[r2SCAN] Ti2TaNbC3 (R3m): unit cell volume (hexagonal axes, 21 atoms) = 250.5 Å³
[HSE06] YAu2Sn2 (No. 129): unit cell volume = 234.5 Å³, number of atoms in the cell = 10
[PET-OMAD-S (machine-learned potential)] NbMo4PtAl2 (Pm): unit cell volume (Z = 1) = 122.3 Å³
[r2SCAN] AgAu2 (No. 12): unit cell volume = 209.1 Å³, number of atoms in the cell = 12, volume per atom = 17.42 Å³
[PET-OMat-S (machine-learned potential)] HfCrIr2 (No. 10): unit cell volume = 123.6 Å³, number of formula units Z = 2
[r2SCAN] CuGe64 (R-3m): unit cell volume (hexagonal axes, 195 atoms) = 4436 Å³
[PET-OMat-S (machine-learned potential)] Hf5Ta3V4 (No. 107): unit cell volume = 441.4 Å³, number of formula units Z = 2
[r2SCAN+rVV10] GeSbBr8 (P-1): unit cell volume = 652.2 Å³, number of formula units Z = 2
[PBE] Al6N5Sb (No. 8): unit cell volume = 313.4 Å³, number of formula units Z = 2
[MACE-MPA-0 (machine-learned potential)] TiNb2GaC3 (No. 160): unit cell volume (hexagonal axes) = 256.8 Å³, number of formula units Z = 3
[r2SCAN+D3(BJ)] In2Sb2Te5Se (No. 6): unit cell volume = 310.2 Å³, number of formula units Z = 1
[MACE-MPA-0 (machine-learned potential)] Y3NiAg2 (P4/mmm): unit cell volume (6 atoms) = 136.6 Å³
[r2SCAN] BaPb (No. 63): unit cell volume = 334.0 Å³, number of atoms in the cell = 8
[rigid-ion Morse (force field)] ZnSnSi2O7 (No. 5): unit cell volume (22 atoms) = 252.2 Å³
[MACE-MPA-0 (machine-learned potential)] TaTi2Cr4Mo (No. 47): unit cell volume = 113.3 Å³, number of atoms in the cell = 8, volume per atom = 14.17 Å³
[PET-OMat-S (machine-learned potential)] MnCo2 (No. 227): unit cell volume = 295.0 Å³, number of formula units Z = 8
[HSE06+D3] MgZrN2 (I41/amd): unit cell volume = 175.5 Å³, number of formula units Z = 4
[r2SCAN] Ti2Rh5Ge (No. 55): unit cell volume (16 atoms) = 223.4 Å³
[r2SCAN+rVV10] Cu2CdSiS4 (No. 121): unit cell volume (16 atoms) = 301.6 Å³
[r2SCAN+rVV10] La2BiTaO7 (No. 63): unit cell volume (44 atoms) = 657.8 Å³
[SOGGA] Ru2CuAl3 (No. 65): unit cell volume (Z = 2) = 155.7 Å³
[r2SCAN] Ge3SnPb4 (Cm): unit cell volume = 533.8 Å³, number of atoms in the cell = 16, volume per atom = 33.36 Å³
[r2SCAN+rVV10] Sr4PdSe3 (No. 221): unit cell volume (Z = 1) = 241.4 Å³
[HSE06] ordered Ba0.5Ca0.5AgAs0.5P0.5 (No. 12): unit cell volume = 581.2 Å³, number of atoms in the cell = 24
[r2SCAN+U] Cu4Ti3O8 (No. 155): unit cell volume (hexagonal axes) = 531.9 Å³, number of atoms in the cell = 45
[r2SCAN+rVV10] Zn2SnSeSCl4 (No. 54): unit cell volume (Z = 4) = 907.2 Å³
[PBEsol] Sr2CdAs2 (No. 36): unit cell volume (Z = 4) = 559.2 Å³
[r2SCAN+rVV10] Rb2Pd3Se4 (No. 69): unit cell volume (Z = 4) = 947.5 Å³, volume per atom = 26.32 Å³
[r2SCAN+rVV10] Bi2Sb2Te3 (R-3m): unit cell volume (hexagonal axes, Z = 3) = 706.2 Å³, volume per atom = 33.63 Å³
[MACE-MPA-0+D3(BJ) (machine-learned potential)] ScGaAl2O6 (No. 146): unit cell volume (hexagonal axes, Z = 3) = 288.7 Å³, volume per atom = 9.622 Å³
[MACE-MPA-0 (machine-learned potential)] Mg2PtCu3 (No. 166): unit cell volume (hexagonal axes) = 271.5 Å³, number of formula units Z = 3
[PET-OMat-S (machine-learned potential)] ScInBN3 (No. 164): unit cell volume (12 atoms) = 156.9 Å³